Compound; Symmetry; Method; Result
Y2Ag5Zn12; #166; r²SCAN; "E_above_hull 32 meV/atom; atomization energy per atom 2.33 eV atom⁻¹; DOS at EF 0.35 per eV per atom; γ_band 15.6 mJ/(mol K²); density ρ 7.88 g cm⁻³"
Sc2OsTl; #123; r²SCAN; "E_above_hull 0.0 meV/atom; atomization energy per atom 5.06 eV atom⁻¹; DOS at EF 0.31 per eV per atom; γ_band 2.88 mJ/(mol K²); density ρ 10.19 g cm⁻³; ΔEf with SOC -0.506 eV atom⁻¹"
YFeC2; #9; r²SCAN; "E_above_hull 23 meV/atom; atomization energy per atom 6.29 eV atom⁻¹; DOS at EF 0.11 per eV per atom; γ_band 1.08 mJ/(mol K²); density ρ 5.69 g cm⁻³"
Ba2IrO3; #71; r²SCAN; "E_above_hull 63 meV/atom; atomization energy per atom 5.41 eV atom⁻¹; DOS at EF 0.27 per eV per atom; γ_band 3.78 mJ/(mol K²); density ρ 8.17 g cm⁻³; ΔEf with SOC -2.121 eV atom⁻¹"
Sc2CS; #194; r²SCAN; "E_above_hull 7 meV/atom; atomization energy per atom 6.20 eV atom⁻¹; DOS at EF 0.015 per eV per atom; γ_band 0.16 mJ/(mol K²); density ρ 3.62 g cm⁻³"
LiIr3; #44; r²SCAN; "E_above_hull 0.0 meV/atom; atomization energy per atom 5.94 eV atom⁻¹; DOS at EF 0.66 per eV per atom; γ_band 6.24 mJ/(mol K²); density ρ 17.82 g cm⁻³; ΔEf with SOC -0.202 eV atom⁻¹"
Nb3WS8; #160; r2SCAN+rVV10; "E_above_hull 18 meV/atom; atomization energy per atom 5.57 eV atom⁻¹; DOS at EF 0.42 per eV per atom; γ_band 12.0 mJ/(mol K²); density ρ 5.17 g cm⁻³; ΔEf with SOC -1.124 eV atom⁻¹"
Zr2TaNi; #123; r²SCAN; "E_above_hull 129 meV/atom; atomization energy per atom 6.10 eV atom⁻¹; DOS at EF 0.74 per eV per atom; γ_band 7.00 mJ/(mol K²); density ρ 9.51 g cm⁻³; ΔEf with SOC -0.107 eV atom⁻¹"
Ba12PtAu5; #12; r2SCAN+rVV10; "E_above_hull 19 meV/atom; atomization energy per atom 3.42 eV atom⁻¹; DOS at EF 0.79 per eV per atom; γ_band 33.3 mJ/(mol K²); density ρ 5.51 g cm⁻³; ΔEf with SOC -0.527 eV atom⁻¹"
LaPd2Al3; #63; r²SCAN; "E_above_hull 36 meV/atom; atomization energy per atom 4.66 eV atom⁻¹; DOS at EF 0.44 per eV per atom; γ_band 6.30 mJ/(mol K²); density ρ 6.30 g cm⁻³"
Zr6Al2P; P-62m; r²SCAN; "E_above_hull 15 meV/atom; atomization energy per atom 5.64 eV atom⁻¹; DOS at EF 0.77 per eV per atom; γ_band 16.38 mJ/(mol K²); density ρ 5.70 g cm⁻³"
Sr6Bi2AsS; #14; r2SCAN+rVV10; "E_above_hull 102 meV/atom; atomization energy per atom 3.64 eV atom⁻¹; DOS at EF 0.28 per eV per atom; γ_band 6.6 mJ/(mol K²); density ρ 4.78 g cm⁻³; ΔEf with SOC -1.336 eV atom⁻¹"